Simulation summary

DFT (r2SCAN) predicts that tin-119 Mössbauer spectra of La<sub>6</sub>Sn<sub>2</sub>Si [Amm2, orthorhombic] has an isomer shift against CaSnO3 or SnO2 (Sn) of 1.87 mm/s, a quadrupole splitting (Sn) of -0.33 mm/s, a field gradient Vzz (Sn) of 3.50 ×10²¹ V/m² and a field gradient's asymmetry (Sn) of 0.97. DFT (r2SCAN) gives tin-119 Mössbauer spectra of BaCu<sub>2</sub>Sn<sub>2</sub> [I4/mmm, tetragonal] an isomer shift against CaSnO3 or SnO2 (Sn) of 1.97 mm/s, a quadrupole splitting (Sn) of -1.11 mm/s, a field gradient Vzz (Sn) of 13.4 ×10²¹ V/m² and a field gradient's asymmetry (Sn) of 0.00. DFT (r2SCAN) predicts that tin-119 Mössbauer spectra of ScRh<sub>4</sub>Sn<sub>2</sub> [R-3m, rhombohedral] has an isomer shift against CaSnO3 or SnO2 (Sn) of 1.47 mm/s, a quadrupole splitting (Sn) of -0.14 mm/s, a field gradient Vzz (Sn) of 1.71 ×10²¹ V/m² and a field gradient's asymmetry (Sn) of 0.00. DFT (r2SCAN) predicts that tin-119 Mössbauer spectra of Ni<sub>2</sub>ZnSn [Fm-3m, cubic] has an isomer shift against CaSnO3 or SnO2 (Sn) of 1.30 mm/s and a quadrupole splitting (Sn) of 0.00 mm/s. DFT (r2SCAN) gives tin-119 Mössbauer spectra of LiHoPtSn [F-43m, cubic] an isomer shift against CaSnO3 or SnO2 (Sn) of 1.48 mm/s and a quadrupole splitting (Sn) of 0.00 mm/s. DFT (r2SCAN) predicts that tin-119 Mössbauer spectra of La<sub>5</sub>Cu<sub>2</sub>Sn [I4/mcm, tetragonal] has an isomer shift against CaSnO3 or SnO2 (Sn) of 1.82 mm/s, a quadrupole splitting (Sn) of 0.60 mm/s, a field gradient Vzz (Sn) of -7.19 ×10²¹ V/m² and a field gradient's asymmetry (Sn) of 0.00. DFT (r2SCAN) predicts that the 119Sn Mössbauer spectrum of rock-salt SnS [Fm-3m] has an isomer shift against CaSnO3 or SnO2 (Sn) of 3.83 mm/s and a quadrupole splitting (Sn) of 0.00 mm/s. DFT (r2SCAN) gives tin-119 Mössbauer spectra of SrAu<sub>2</sub>Sn<sub>2</sub> [C2/m, monoclinic] an isomer shift against CaSnO3 or SnO2 (Sn) of 1.98 mm/s, a quadrupole splitting (Sn) of -0.64 mm/s, a field gradient Vzz (Sn) of 7.55 ×10²¹ V/m² and a field gradient's asymmetry (Sn) of 0.36. DFT (r2SCAN) gives tin-119 Mössbauer spectra of Sr<sub>4</sub>AgSn [C2/c, monoclinic] an isomer shift against CaSnO3 or SnO2 (Sn) of 1.94 mm/s, a quadrupole splitting (Sn) of -0.63 mm/s, a field gradient Vzz (Sn) of 7.63 ×10²¹ V/m² and a field gradient's asymmetry (Sn) of 0.02. DFT (r2SCAN) gives tin-119 Mössbauer spectra of Ba<sub>2</sub>Pd<sub>6</sub>SnGe [C2/m, monoclinic] an isomer shift against CaSnO3 or SnO2 (Sn) of 1.68 mm/s, a quadrupole splitting (Sn) of 1.51 mm/s, a field gradient Vzz (Sn) of -18.2 ×10²¹ V/m² and a field gradient's asymmetry (Sn) of 0.08. DFT (r2SCAN) predicts that tin-119 Mössbauer spectra of LaAg<sub>4</sub>Sn [F-43m, cubic] has an isomer shift against CaSnO3 or SnO2 (Sn) of 2.39 mm/s and a quadrupole splitting (Sn) of 0.00 mm/s. DFT (r2SCAN) gives tin-119 Mössbauer spectra of Mg<sub>2</sub>Au<sub>2</sub>Sn [P4/mbm, tetragonal] an isomer shift against CaSnO3 or SnO2 (Sn) of 2.30 mm/s. DFT (r2SCAN) gives tin-119 Mössbauer spectra of CuRhSnS<sub>4</sub> [Imma, orthorhombic] an isomer shift against CaSnO3 or SnO2 (Sn) of 1.45 mm/s, a quadrupole splitting (Sn) of 0.42 mm/s, a field gradient Vzz (Sn) of -4.94 ×10²¹ V/m² and a field gradient's asymmetry (Sn) of 0.44. r2SCAN+rVV10 predicts that the 119Sn Mössbauer spectrum of TlInSn2Cl8 [P-1] has an isomer shift against CaSnO3 or SnO2 (Sn) of 3.97 mm/s, a quadrupole splitting (Sn) of 1.14 mm/s, a field gradient Vzz (Sn) of -13.2 ×10²¹ V/m² and a field gradient's asymmetry (Sn) of 0.53. r2SCAN+rVV10 predicts that the 119Sn Mössbauer spectrum of Cs2Th2SnTe6 [C2/m] has an isomer shift against CaSnO3 or SnO2 (Sn) of 3.74 mm/s, a quadrupole splitting (Sn) of 0.23 mm/s, a field gradient Vzz (Sn) of -2.80 ×10²¹ V/m² and a field gradient's asymmetry (Sn) of 0.24. DFT (r2SCAN) gives tin-119 Mössbauer spectra of SnSiP<sub>3</sub> [Pnma, orthorhombic] an isomer shift against CaSnO3 or SnO2 (Sn) of 2.73 mm/s, a quadrupole splitting (Sn) of -0.49 mm/s, a field gradient Vzz (Sn) of 5.65 ×10²¹ V/m² and a field gradient's asymmetry (Sn) of 0.57. r2SCAN+rVV10 predicts that tin-119 Mössbauer spectra of CrSn<sub>2</sub>F<sub>6</sub> [P-1, triclinic] has an isomer shift against CaSnO3 or SnO2 (Sn) of 3.84 mm/s, a quadrupole splitting (Sn) of 1.53 mm/s, a field gradient Vzz (Sn) of -18.3 ×10²¹ V/m² and a field gradient's asymmetry (Sn) of 0.16. r2SCAN+rVV10 predicts that tin-119 Mössbauer spectra of SnPo [R3m, rhombohedral] has an isomer shift against CaSnO3 or SnO2 (Sn) of 3.31 mm/s. r2SCAN+rVV10 gives tin-119 Mössbauer spectra of In<sub>2</sub>SnTe<sub>2</sub> [C2/m, monoclinic] an isomer shift against CaSnO3 or SnO2 (Sn) of 3.27 mm/s, a quadrupole splitting (Sn) of 0.86 mm/s and a field gradient Vzz (Sn) of -10.4 ×10²¹ V/m². DFT (r2SCAN) gives tin-119 Mössbauer spectra of Zn<sub>2</sub>InSn<sub>2</sub> [P4/mbm, tetragonal] an isomer shift against CaSnO3 or SnO2 (Sn) of 2.79 mm/s, a quadrupole splitting (Sn) of -0.64 mm/s, a field gradient Vzz (Sn) of 7.64 ×10²¹ V/m² and a field gradient's asymmetry (Sn) of 0.26. DFT (r2SCAN) predicts that the 119Sn Mössbauer spectrum of Ca2Au3Sn [Fmmm] has an isomer shift against CaSnO3 or SnO2 (Sn) of 2.01 mm/s, a quadrupole splitting (Sn) of -1.41 mm/s, a field gradient Vzz (Sn) of 17.0 ×10²¹ V/m² and a field gradient's asymmetry (Sn) of 0.09. DFT (r2SCAN) predicts that tin-119 Mössbauer spectra of Ag<sub>4</sub>GaSn [Imma, orthorhombic] has an isomer shift against CaSnO3 or SnO2 (Sn) of 2.43 mm/s, a quadrupole splitting (Sn) of -0.90 mm/s, a field gradient Vzz (Sn) of 9.77 ×10²¹ V/m² and a field gradient's asymmetry (Sn) of 0.86. DFT (r2SCAN) gives tin-119 Mössbauer spectra of Ag<sub>6</sub>Au<sub>5</sub>Sn [Immm, orthorhombic] an isomer shift against CaSnO3 or SnO2 (Sn) of 2.12 mm/s and a quadrupole splitting (Sn) of 0.15 mm/s. DFT (r2SCAN) predicts that tin-119 Mössbauer spectra of Gd<sub>2</sub>Au<sub>2</sub>Sn [P4/mbm, tetragonal] has an isomer shift against CaSnO3 or SnO2 (Sn) of 2.00 mm/s, a quadrupole splitting (Sn) of -0.19 mm/s and a field gradient's asymmetry (Sn) of 0.00. DFT (r2SCAN) gives the 119Sn Mössbauer spectrum of Ti5NbSn3 [P63/mcm] an isomer shift against CaSnO3 or SnO2 (Sn) of 1.59 mm/s. DFT (r2SCAN) predicts that tin-119 Mössbauer spectra of Sr<sub>2</sub>In<sub>3</sub>Sn<sub>2</sub> [C2/m, monoclinic] has an isomer shift against CaSnO3 or SnO2 (Sn) of 2.16 mm/s, a quadrupole splitting (Sn) of -0.98 mm/s, a field gradient Vzz (Sn) of 11.2 ×10²¹ V/m² and a field gradient's asymmetry (Sn) of 0.58. r2SCAN+rVV10 predicts that tin-119 Mössbauer spectra of Ba<sub>2</sub>SnTe<sub>2</sub>S<sub>2</sub> [P2<sub>1</sub>/m, monoclinic] has an isomer shift against CaSnO3 or SnO2 (Sn) of 1.52 mm/s, a quadrupole splitting (Sn) of -0.24 mm/s, a field gradient Vzz (Sn) of 2.65 ×10²¹ V/m² and a field gradient's asymmetry (Sn) of 0.75. r2SCAN+rVV10 predicts that tin-119 Mössbauer spectra of SnSb<sub>3</sub>As [Cc, monoclinic] has an isomer shift against CaSnO3 or SnO2 (Sn) of 2.12 mm/s, a quadrupole splitting (Sn) of 0.29 mm/s, a field gradient Vzz (Sn) of -3.50 ×10²¹ V/m² and a field gradient's asymmetry (Sn) of 0.25. DFT (r2SCAN) predicts that tin-119 Mössbauer spectra of Mg<sub>4</sub>Sn [Imma, orthorhombic] has an isomer shift against CaSnO3 or SnO2 (Sn) of 2.13 mm/s, a quadrupole splitting (Sn) of 0.09 mm/s, a field gradient Vzz (Sn) of 0.90 ×10²¹ V/m² and a field gradient's asymmetry (Sn) of 0.98. r2SCAN+rVV10 predicts that tin-119 Mössbauer spectra of CoSn<sub>2</sub>Br<sub>6</sub> [C2/c, monoclinic] has an isomer shift against CaSnO3 or SnO2 (Sn) of 3.80 mm/s, a quadrupole splitting (Sn) of 0.70 mm/s, a field gradient Vzz (Sn) of -8.48 ×10²¹ V/m² and a field gradient's asymmetry (Sn) of 0.09. DFT (r2SCAN) gives tin-119 Mössbauer spectra of TmCoSn [Pnma, orthorhombic] an isomer shift against CaSnO3 or SnO2 (Sn) of 1.60 mm/s, a quadrupole splitting (Sn) of -0.52 mm/s, a field gradient Vzz (Sn) of 6.09 ×10²¹ V/m² and a field gradient's asymmetry (Sn) of 0.46. DFT (r2SCAN) gives the 119Sn Mössbauer spectrum of Zr3SnCN [P-3m1] an isomer shift against CaSnO3 or SnO2 (Sn) of 2.03 mm/s, a quadrupole splitting (Sn) of 2.48 mm/s, a field gradient Vzz (Sn) of -29.9 ×10²¹ V/m² and a field gradient's asymmetry (Sn) of 0.00.